1. HgAl2Po4 [I-4]: PBEsol unit cell volume (Z = 2) 481.6 Å³
2. ZnSn2Sb2 [I41/amd]: r2SCAN+rVV10 cell volume 637.4 Å³, number of atoms in the cell 20